With r2SCAN meta-GGA, we obtain for AgGa₅ (space group Cmmm) a plasma energy of 9.91 eV, a Fermi velocity vF (rms) of 13.9 ×10⁵ m/s, an electrical resistivity times electron MFP of 7.23 ×10⁻¹⁶ Ω m², a ħω_p,min of 9.54 eV, a highest plasma frequency ωp in any direction of 10.16 eV and a ρλ along the most favorable axis of 6.86 ×10⁻¹⁶ Ω m².
Calculations on gallium antimonate (space group P1) with HSE06 hybrid DFT yield a calculated energy band gap of 2.13 eV.
Calculations on NaHgReO4 (space group Cmcm) with HSE06 hybrid DFT yield a calculated energy band gap of 3.37 eV.
Calculations on Ba₂F₂S₃V (space group Pnma) with r2SCAN meta-GGA yield an electron effective mass of 9.30 m_0.
Calculations on CoIr₃La₂Si₄ (space group P4̄m2) with r2SCAN meta-GGA yield a plasma energy of 2.93 eV, a Fermi velocity vF (rms) of 3.18 ×10⁵ m/s, an electrical resistivity times electron MFP of 20.5 ×10⁻¹⁶ Ω m², a ħω_p,min of 1.45 eV, a highest plasma frequency ωp in any direction of 3.44 eV and a ρλ along the most favorable axis of 15.7 ×10⁻¹⁶ Ω m².
Calculations on HfZrSbAs (space group P-6m2) with r2SCAN meta-GGA yield an average volume per atom of 22.0 Å³/atom.
Calculations on Au₃Rb₂Tl (space group Pmma) with r2SCAN meta-GGA yield a shear modulus G of 15.2 GPa, a Young's modulus E of 39.3 GPa, a negative ratio of transverse to axial strain of 0.29, a mass density of 9.00 g cm⁻³, a hydrostatic bulk modulus of 31.7 GPa and a universal anisotropy index A^U of 0.67.
Calculations on W2Mo5Cr (space group P2/m) with r2SCAN meta-GGA yield a resistivity–mean free path product along the worst axis of 13.5 ×10⁻¹⁶ Ω m² and a current spin polarization of 0.0 %.